compound, space group, functional, result, measured
zirconium titanate, "I-4m2, no. 119", DFT-HSE06, lattice parameter along the a axis 3.882 Å; lattice parameter c 10.17 Å; mass density 4.402 g/cm^3; average distance from each atom to its closest neighbor 1.977 Å, "ZrTiO4 (orthorhombic, Pbcn): density 5.15 g/cm³ (theoretical density from unit cell)"
NaCeSn, "P63/mmc, no. 194", DFT-r2SCAN, plasma energy 1.50 eV; r.m.s. Fermi speed 4.46 ×10⁵ m/s; λ × ρ0 100 ×10⁻¹⁶ Ω m²; minimum plasma energy ħω_p 1.04 eV; largest principal plasma frequency 2.13 eV; resistivity–mean free path product along the best axis 55.7 ×10⁻¹⁶ Ω m², -
V2O2F3, "P-1, no. 2", r2SCAN+U, Bader volume averaged over V sites 7.3 Å3; Bader volume averaged over O sites 11.9 Å3; Bader volume averaged over F sites 12.4 Å3, -
FeBO3, P63/mmc, r2SCAN+U, effective mass of conduction electrons within the a–b plane 8.0 mₑ; electron effective mass along the c axis 36 mₑ, -
Sr2Mo2O5, "C2/m, no. 12", DFT-r2SCAN, mass density 6.10 g/cm^3; decomposition energy (negative if stable) 51 meV atom⁻¹; cohesive energy of the solid 5.71 eV per atom; density of states at the Fermi level 0.26 per eV per atom, -
cubic holmium dihydride, -, DFT-r2SCAN, ΔEf -0.81 eV per atom, formation enthalpy -51.7 kcal/mol (298 K)
Ti2CuNi3Al2, "P-4m2, no. 115", MACE-MPA-0 (machine-learned potential), volume per atom 13.0 Å³/atom, -
Al5As3Se3, "Pmm2, no. 25", DFT-r2SCAN, αh 0.990; polaron binding energy for holes 42 meV; m* (hole polaron) 1.5 mₑ; averaged LO-phonon energy ELO 40 meV, -